Computed values

Compound  Symmetry  Method  Remark  Result
C22H14  P-1, #2  r²SCAN+D4  -  unit cell volume 655.0 Å³; number of atoms in the cell 72
Ca2YFe3O8  P4/mmm, #123  PBE+U  -  unit cell volume (14 atoms) 175.0 Å³
Ca2BiI  R-3m, #166  PBEsol  -  unit cell volume (hexagonal axes, Z = 3) 413.2 Å³
CoNi2Si6  P-3m1, #164  PBE  -  unit cell volume (9 atoms) 118.6 Å³; volume per atom 13.18 Å³
Sc2Te2Se  Immm, #71  r²SCAN+rVV10  -  unit cell volume 275.5 Å³; number of atoms in the cell 10
Ca2CuIrO6  C2/m  r²SCAN+U  -  unit cell volume (Z = 2) 236.2 Å³
InGaAlP3  Cm, #8  PBE  -  unit cell volume 541.9 Å³; number of atoms in the cell 24
Sr8Pd2Ga  Cm, #8  r²SCAN  -  unit cell volume (22 atoms) 876.7 Å³
Cd3HgSe4  R3m, #160  PET-OMAD-S (machine-learned potential)  -  unit cell volume (hexagonal axes) 679.3 Å³; number of formula units Z 3; volume per atom 28.30 Å³
CdZn2Te3  P6_3mc, #186  PBE  -  unit cell volume (Z = 2) 384.6 Å³; volume per atom 32.05 Å³
HfSiC2  P3m1, #156  MACE-MPA-0 (machine-learned potential)  doubtful: it relaxed to a cell whose proportions differ from the given one's by over 8%  unit cell volume 52.10 Å³; number of atoms in the cell 4; volume per atom 13.03 Å³
SiP  R-3m  BLYP+D3  -  unit cell volume (hexagonal axes, 12 atoms) 263.5 Å³